First-principles data

* GaInCdGeN4 (I-4, tetragonal): DFT (r2SCAN) total magnetic moment per formula unit 0.00 μB
* In4SrBa3 (P4/mmm, tetragonal): DFT (r2SCAN) total magnetic moment per formula unit 0.00 μB
* VNaCs2I6 (P-3m1, trigonal): hybrid DFT (HSE06) (remark: another spin order may be lower) total magnetic moment per formula unit 2.0 μB
* Ru4CeSb12 (Im-3, cubic): r²SCAN+D4 (remark: in its own antiferromagnetic order) total magnetic moment per formula unit 0.00 μB
* BeLi2SiS4 (P-42c, tetragonal): DFT (r2SCAN) total magnetic moment per formula unit 0.00 μB
* spinel cadmium indate (Fd-3m, cubic): r²SCAN+rVV10 total magnetic moment per formula unit 0.00 μB
* copper(I) chloride (CuCl) (P3_121, trigonal): DFT (r2SCAN) total magnetic moment per formula unit 0.00 μB
* ZnLu3NaO6 (R-3c, rhombohedral): r²SCANh total magnetic moment per formula unit 0.00 μB
* Tl3Eu (Pm-3m, cubic): PBEsol+SOC (remark: other calculations of this phase find no net moment) total magnetic moment per formula unit 7.01 μB
* Fe2NbMn3 (P4/mmm, tetragonal): HISS (remark: another spin order may be lower) total magnetic moment per formula unit 16.01 μB
* Co4Ti4Ge7 (I4/mmm, tetragonal): DFT (r2SCAN) total magnetic moment per formula unit 0.00 μB
* In2Ti2O7 (Pnma): DFT (r2SCAN) total magnetic moment per formula unit 0.00 μB